First-principles data

tetragonal LaSc₂Co (P4/mmm, #123) by r²SCAN -> interband contribution to ε2 at 0.5 eV 31, interband contribution to ε2 at 0.75 eV 28, interband contribution to ε2 at 1 eV 33, interband contribution to ε2 at 1.25 eV 28, interband contribution to ε2 at 1.5 eV 30, interband contribution to ε2 at 2 eV 20
rhombohedral Ti₂Ni₂Zn₃ (R3̄m, #166) by r²SCAN -> interband contribution to ε2 at 3 eV 14, interband contribution to ε2 at 5 eV 9.9
tetragonal LaMg₉Pt₂ (I4₁/amd, #141) by r²SCAN -> interband contribution to ε2 at 0.5 eV 122, interband contribution to ε2 at 0.75 eV 71, interband contribution to ε2 at 1 eV 48, interband contribution to ε2 at 1.25 eV 34, interband contribution to ε2 at 1.5 eV 25, interband contribution to ε2 at 2 eV 14
monoclinic Sr₂Zn₃Ga₂ (C2/m, #12) by r²SCAN -> interband contribution to ε2 at 3 eV 10, interband contribution to ε2 at 5 eV 5.1